Zn3Pd2Ba2 [C2/m] by r²SCAN => Fermi-level DOS projected onto Ba 5d orbitals (per eV per Ba atom) 0.71, Fermi-level DOS projected onto Pd 4d orbitals (per eV per Pd atom) 0.12, Fermi-level DOS projected onto Zn 3d orbitals (per eV per Zn atom) 0.007
MoV5 [Cmmm] by r2SCAN+rVV10 => volume per atom 13.5 Å³ per atom
BiCu2Ca2Sb [P-4m2] by r²SCAN => length of lattice vector a 4.645 angstrom, cell parameter along the c axis 13.14 angstrom, theoretical density 6.302 g/cm3, average nearest-neighbor distance 2.831 angstrom
Sn2SiS4 [P21/c], (010) surface, top layer S, then S and S, from the bulk band edges by HSE => CBM depth below vacuum 3.65 eV
Rh3CaO6 [P21/m] by r²SCAN => energy above hull (E_hull) 84 meV/atom, cohesion energy 4.92 eV/atom, theoretical density 6.67 g/cm3
ZnCdRb2Sb2 [P-6m2] by PET-MAD-S 1.6+D3(BJ) (machine-learned potential) (remark: without LO-TO splitting) => ω_max(Γ) 192 cm⁻¹
PdMg2Sr [Cmcm], (010) surface by r2SCAN+rVV10 => vacuum work function 2.57 eV
Ti3Zr3Ge2P [P-62m] by r²SCAN => shear modulus μ 93.9 GPa, Young's modulus (Y) 232 GPa, Poisson's ratio ν 0.24, theoretical density 6.25 g/cm3, hydrostatic bulk modulus 146 GPa, A^U 0.21
CuMnZrSi2 [I-4m2] by r²SCAN => resistivity × MFP, worst axis 47.0 ×10⁻¹⁶ Ω m²
PbS2 [I4/mcm] by r²SCAN => volume per atom 23.8 Å³ per atom
ZrNCl/MoS2 vdW heterojunction by HSE06 with r2SCAN's spin-orbit shift => calculated band gap of the bottom layer 2.074 eV, calculated band gap of the top layer 2.881 eV
ErSi [Pnma] by r²SCAN => wavelength at the reflectance minimum 600 nm, dip reflectance 41 %
CoZr4Si [P4/mcc] by r²SCAN => g(EF) 0.89 per eV per atom
AlAuLi2As2 [I-42d], wavelength: 780, thickness: 2500, diameter: 30, bias: 5, gap: HSE06, bands: semilocal by AMSET (on r2SCAN's bands) => electron mobility (μe) in the PD 1004.5 cm2/V·s, hole mobility in the photodiode 123.8 cm2/V·s
Sn3IrCa [I4mm] by r²SCAN => optical dielectric constant (real part, 633 nm) -0.16, imaginary permittivity ε″ at 633 nm 18
BaGeTeO6 [P312] by r²SCAN => theoretical density 5.45 g/cm3, energy relative to competing phases -58 meV/atom, cohesion energy 4.75 eV/atom
MoBa3O6 [C2/m] by GW (G0W0@r2SCAN) => calculated smallest direct gap 4.01 eV, QP renormalization factor Z_VBM 0.73, quasiparticle residue at the bottom of the conduction band 0.79, calculated band gap with SOC 3.60 eV, calculated smallest same-k valence-to-conduction gap with SOC 4.00 eV
SnHfO4 [P-421m] by DD-RSH-CAM => calculated band gap 5.75 eV
CaCoC2O6 [R-3] by r2SCAN+U shifted to the HSE06 gap => refractive index at 589 nm (E ⊥ c) 1.79, index of refraction for c-polarized light (589 nm) 1.59
BP [P63mc], (10-10) surface by r2SCAN+rVV10 => E_vac − E_VBM 5.62 eV
La2PdSn2 [C2/m], 119Sn Mössbauer spectrum by r²SCAN => average Mössbauer isomer shift (IS) referenced to CaSnO3 or SnO2 1.86 mm/s
NbRbB2O6 [Pmn21] by r²SCAN => stiffness matrix element C11 141 GPa, stiffness matrix element C12 24.5 GPa, stiffness matrix element C13 23.7 GPa, stiffness matrix element C22 99.9 GPa, stiffness matrix element C23 27.3 GPa, stiffness matrix element C33 66.1 GPa
Fm-3m Au(111) on R-3m RbLuO2(10-14), fit 2 by r2SCAN+rVV10 with HSE06 band edges (remark: this method failed a lab check: a barrier's change between two metals on one substrate) => φBn 3.29 eV, φBp 1.88 eV
AlIrRhZr [F-43m] by r²SCAN => colour parameter L* 71, a* value 10, CIELAB b* 7, CIE 1976 a,b chroma 12
NaBiHf2O6 [Imm2] by G0W0+BSE => binding energy of the first direct exciton 0.421 eV, photon energy of the first optically allowed exciton resonance 4.285 eV, refractive index n at 589 nm with electron-hole interaction 2.380
CsNb3Sn5 [P6/mmm], (0001) surface by r²SCAN => vacuum work function 2.76 eV
ZrSrN2 [R-3m] by r²SCAN => mean Sr Bader volume 16.1 Å^3, mean Zr Bader volume 11.3 Å^3, mean N Bader volume 15.5 Å^3
Cu2Pt3Pd2 [C2/m] by r²SCAN => closest Cu–Cu contact distance 2.36 angstrom, minimum platinum–copper bond distance d_min 2.56 angstrom, minimum palladium–copper bond distance d_min 2.70 angstrom
AlGaN2 [R-3m], +2.4% uniaxial strain parallel to [11-20] by GGA-PBEsol (remark: without LO-TO splitting) => ω_max(Γ) 673 cm⁻¹
Ni3Ag3Sn2 [P-6m2] by GGA-PBEsol (remark: without LO-TO splitting) => ω_max(Γ) 214 cm⁻¹
ScCuOTe [P4/nmm] by r2SCAN+SOC => valence-band spin splitting Δv 0.00 meV, spin-splitting coefficient αVB 0.00 eV Å, spin-orbit-induced spin splitting in the conduction band 0.00 meV, spin-splitting strength α in the conduction band 0.00 eV Å
Zr8C3As2N3 [P-3m1] by r²SCAN => volume-normalized absorption cross section of a small nanosphere in water (400–700 nm) 22 μm²/μm³, volume-normalized absorption cross section of a small nanosphere in water (700–1350 nm) 4.9 μm²/μm³